Simulation summary

formula	space group	system	functional	remark	result
2H-AgCoO2	P63/mmc	(11-20) slab, outermost layer AgCoO2, subsurface AgCoO2, from the bulk band edges	DFT-HSE06	-	surface ionization energy 6.06 eV
ordered Cd0.25Zn0.75O	Pmn21	(100) slab, outermost layer CdZnO2, subsurface O, from the bulk band edges	DFT-HSE06	-	surface ionization energy 6.40 eV
ordered CdSe0.8Te0.2	I-4	(100) slab, 14.6 Å thick layer	DFT-PBEsol	-	surface ionization energy 5.52 eV
Ag2Mo2O7	P-1	(001) surface, ending in Ag over O, from the bulk band edges	DFT-r2SCAN	-	surface ionization energy 5.99 eV
Ag(AsF6)2	P-1	(001) slab, outermost layer F, subsurface F and AsF, from the bulk band edges	r2SCAN+rVV10	The electron affinity lies outside the usual range, so it may be wrong	surface ionization energy 10.38 eV
NaLi3(NH2)4	I-4	(112) surface, ending in LiH over LiH and NH2, from the bulk band edges	DFT-HSE06	-	surface ionization energy 5.18 eV
Sn2PtS6	-	neutral tin vacancy in a sheet, simulation box of 27 atoms	DFT-r2SCAN	-	ionization energy 5.77 eV
TlHgCl3	Pnma	(001) slab, 13.9 Å thick layer	DFT-HSE06	-	surface ionization energy 6.95 eV
BaGeSiS4	P21/m	(001) slab, outermost layer 2 S, subsurface BaGeSi, from the bulk band edges	DFT-HSE06	-	surface ionization energy 6.04 eV
Bi2GeTe4	R-3m	(0001) slab, outermost layer Te, subsurface Bi, from the bulk band edges	r2SCAN+rVV10	-	surface ionization energy 5.08 eV
Y2OS2	P21/c	(001) slab, outermost layer S, subsurface S and O, from the bulk band edges	DFT-r2SCAN	-	surface ionization energy 6.38 eV
Cu2InAlSeS3	P1	(10-1) slab, outermost layer S, subsurface In, S and Al, from the bulk band edges	DFT-HSE06	-	surface ionization energy 6.00 eV
Ag2GaAlO4	P-3m1	(11-20) slab, outermost layer Ag2GaAlO4, subsurface Ag2GaAlO4, from the bulk band edges	DFT-r2SCAN	-	surface ionization energy 5.47 eV
Gd3NbO7	P-1	(010) slab, outermost layer a half-occupied layer of O, subsurface 2 O, 2 Gd, 2 Gd, 2 O, 2 O and 2 O, from the bulk band edges	DFT-HSE06	-	surface ionization energy 6.55 eV
CaMn(BO3)2	R-3	(10-11) slab, outermost layer O, subsurface a half-occupied layer of Ca and B, from the bulk band edges	r2SCAN+U	-	surface ionization energy 6.96 eV
K2AgAuS2	C2/m	(010) slab, 9.5 Å thick layer	DFT-r2SCAN	-	surface ionization energy 4.61 eV
CdSbS2Br	C2/m	(100) slab, outermost layer Sb, subsurface S, from the bulk band edges	DFT-HSE06	-	surface ionization energy 5.88 eV
Li3AlH6	R-3	(11-20) slab	DFT-r2SCAN	-	surface ionization energy 4.80 eV
BiSb3SeTe5	-	two-dimensional (2D) nanosheet	DFT-r2SCAN	doubtful	ionization energy 5.20 eV
Bi2TeO6	Cmce	(001) slab, outermost layer a half-occupied layer of O, subsurface O, from the bulk band edges	DFT-r2SCAN	-	surface ionization energy 7.24 eV
K6Pb2O5	P-1	(101) slab, outermost layer KPbO, subsurface O, from the bulk band edges	DFT-r2SCAN	-	surface ionization energy 3.67 eV
NaIO2F2	Cmcm	(010) slab, outermost layer 2 O, subsurface IF2, from the bulk band edges	DFT-r2SCAN	-	surface ionization energy 8.28 eV
UO2Br	Cmcm	two-dimensional (2D) nanosheet, 1L nanosheet	TASK	-	surface ionization energy 6.18 eV
BaNi2S4	P21/m	(100) slab, outermost layer S, subsurface S and 2 Ni, from the bulk band edges	DFT-r2SCAN	-	surface ionization energy 5.43 eV